{"compound": "Ti₃O₂(101̄1) surface", "space_group": "R3̄c, no. 167", "system": "terminated by Ti over O, Ti and O", "method": "r2SCAN", "scalar surface stress ½ Tr f (positive if tensile) [N/m]": 0.9}
{"compound": "SrP3", "space_group": "C2/m", "system": "(100) surface, ending in P over 2 P", "method": "r2SCAN", "scalar surface stress ½ Tr f (positive if tensile) [N/m]": 1.7}
{"compound": "Pb₂HgCrO₆(011) surface", "space_group": "P1̄, no. 2", "system": "terminated by Pb (out of PbO) over O (out of PbO) and Hg", "method": "r2SCAN+rVV10", "scalar surface stress ½ Tr f (positive if tensile) [N/m]": 0.3}
{"compound": "SrBi₆O₄(PO₄)₄(001) surface", "space_group": "P1̄, no. 2", "system": "terminated by Bi over O", "method": "r2SCAN", "scalar surface stress ½ Tr f (positive if tensile) [N/m]": 0.1}
{"compound": "tungsten(VI) oxide(110) surface", "space_group": "Pbcn, no. 60", "system": "terminated by WO over 2 O", "method": "r2SCAN", "scalar surface stress ½ Tr f (positive if tensile) [N/m]": 1.9}
{"compound": "Ba6Te2Se3S", "space_group": "C2/m", "system": "(11-2) surface, ending in Ba6Te2Se3S over Ba6Te2Se3S", "method": "r2SCAN+rVV10", "scalar surface stress ½ Tr f (positive if tensile) [N/m]": 0.6}
{"compound": "β-selenium(IV) oxide(010) surface", "space_group": "Pmc2₁, no. 26", "system": "terminated by O over SeO", "method": "r2SCAN+rVV10", "scalar surface stress ½ Tr f (positive if tensile) [N/m]": -0.2}
{"compound": "Au₄Ga(001) surface", "space_group": "Cmmm, no. 65", "system": "terminated by a half-occupied layer of Au over Au₂Ga", "method": "r2SCAN", "scalar surface stress ½ Tr f (positive if tensile) [N/m]": 0.5}
{"compound": "Sc2FeZnC", "space_group": "P4/mmm", "system": "(001) surface, ending in half a plane of FeZn over Sc2C", "method": "r2SCAN", "scalar surface stress ½ Tr f (positive if tensile) [N/m]": 0.3}
{"compound": "TiFeSi(011) surface", "space_group": "Amm2, no. 38", "system": "terminated by Ti over Si", "method": "r2SCAN", "scalar surface stress ½ Tr f (positive if tensile) [N/m]": 2.3}
{"compound": "Y₃Cu₄Sn₄(011) surface", "space_group": "Immm, no. 71", "system": "terminated by YCu over Sn", "method": "r2SCAN", "scalar surface stress ½ Tr f (positive if tensile) [N/m]": -0.1}
{"compound": "BaAgBi(101̄0) surface", "space_group": "P6₃/mmc, no. 194", "system": "terminated by Ag (out of AgBi) over Bi (out of AgBi) and 2 Ba", "method": "r2SCAN+rVV10", "scalar surface stress ½ Tr f (positive if tensile) [N/m]": -0.1}
{"compound": "tetragonal TiSnO₃(210) surface", "system": "terminated by a half-occupied layer of SnO over TiO₂", "method": "r2SCAN", "scalar surface stress ½ Tr f (positive if tensile) [N/m]": 0.6}
{"compound": "TaIrSi(001) surface", "space_group": "Pnma, no. 62", "system": "terminated by Ta over Si", "method": "r2SCAN", "scalar surface stress ½ Tr f (positive if tensile) [N/m]": 4.0}
{"compound": "Cu5Sn2Te7", "space_group": "C2", "system": "(100) surface, ending in Te over Cu", "method": "r2SCAN+rVV10", "scalar surface stress ½ Tr f (positive if tensile) [N/m]": 0.1}
{"compound": "LiYbO2", "space_group": "I41/amd", "system": "(101) surface, ending in Li2O2 over Yb2O", "method": "r2SCAN", "scalar surface stress ½ Tr f (positive if tensile) [N/m]": 0.5}
{"compound": "(H₃O)CdCl₃(101) surface", "space_group": "Pnma, no. 62", "system": "terminated by Cl over 2 Cl", "method": "r2SCAN+rVV10", "scalar surface stress ½ Tr f (positive if tensile) [N/m]": 0.4}
{"compound": "HfCoGe(001) surface", "space_group": "Pnma, no. 62", "system": "terminated by Co over Ge", "method": "r2SCAN", "scalar surface stress ½ Tr f (positive if tensile) [N/m]": 2.6}
{"compound": "sodium orthostannate(011) surface", "space_group": "P1̄, no. 2", "system": "terminated by Na over NaO", "method": "r2SCAN", "scalar surface stress ½ Tr f (positive if tensile) [N/m]": 0.1}
{"compound": "BaCoN₃(001) surface", "space_group": "C2/m, no. 12", "system": "terminated by N over N and Ba", "method": "r2SCAN", "scalar surface stress ½ Tr f (positive if tensile) [N/m]": -0.1}
{"compound": "NiPt₅(100) surface", "space_group": "P4/mmm, no. 123", "system": "terminated by a half-occupied layer of Pt over NiPt₂", "method": "r2SCAN", "scalar surface stress ½ Tr f (positive if tensile) [N/m]": 2.5}
{"compound": "IrGe(001) surface", "space_group": "Pnma, no. 62", "system": "terminated by Ge over Ir", "method": "r2SCAN", "scalar surface stress ½ Tr f (positive if tensile) [N/m]": -0.7}
{"compound": "Ba2Pt3O8", "space_group": "C2/m", "system": "(110) surface, ending in O over O and Ba", "method": "r2SCAN", "scalar surface stress ½ Tr f (positive if tensile) [N/m]": 1.5}
{"compound": "CaSn", "space_group": "Cmcm", "system": "(010) surface, ending in Ca over Sn", "method": "r2SCAN", "scalar surface stress ½ Tr f (positive if tensile) [N/m]": 0.5}